We ran r²SCAN+U on Ca$_2$MnSbO$_6$ (#2) and found that its electron effective mass m* is 2.10 m_e.

We ran r²SCAN+rVV10 shifted to the HSE06 gap on Rb2Na2BaBi2 (R-3m) and found that its refractive index perpendicular to the c axis at 589 nm is 3.93 and its refractive index along the c axis at 589 nm is 3.68.

When ZrNb$_4$Ir$_5$ (#123) is calculated with DFT-r2SCAN, the unscreened plasma frequency is 6.80 eV, the v$_F$,rms is 6.02 ×10⁵ m/s, the product of resistivity and mean free path is 6.95 ×10⁻¹⁶ Ω m², the minimum unscreened plasma frequency is 6.24 eV, the maximum plasma energy ħω_p is 7.05 eV and the resistivity × MFP along the best axis is 6.21 ×10⁻¹⁶ Ω m².

We ran DFT-r2SCAN on Cu$_2$Ge$_3$O$_8$ (#12) and found that its C11 is 221 GPa, its C12 is 78.7 GPa, its C13 is 96.2 GPa, its C22 is 412 GPa, its C23 is 124 GPa and its C33 is 299 GPa.

We ran r²SCAN+rVV10 and HSE06 on Rb2CoS2 (Ibam) and found that its static dielectric constant κ is 6.8.

When Ca2LaBiN (P4/mmm) is calculated with r²SCAN+rVV10, the partial DOS of Ca 3d states at E$_F$ per eV and Ca atom is 0.44, the partial DOS of La 5d states at E$_F$ per eV and La atom is 1.03, the partial DOS of La 4f states at E$_F$ per eV and La atom is 0.077, the partial DOS of Bi 6s states at E$_F$ per eV and Bi atom is 0.019, the partial DOS of Bi 6p states at E$_F$ per eV and Bi atom is 0.052 and the partial DOS of N 2p states at E$_F$ per eV and N atom is 0.026.

We ran DFT-r2SCAN on Cs$_3$SiF$_7$ (#127) and found that its vib. free energy (50 K) is 48 meV per atom, its vib. free energy (100 K) is 42 meV per atom, its vib. free energy (200 K) is 22 meV per atom, its vib. free energy (298 K) is -7 meV per atom, its vib. free energy (600 K) is -136 meV per atom and its vib. free energy (1000 K) is -363 meV per atom.

We ran DFT-r2SCAN on Mg$_3$VRh$_4$ (#123) and found that its product of resistivity and electron mean free path along the least favourable axis is 49.4 ×10⁻¹⁶ Ω m².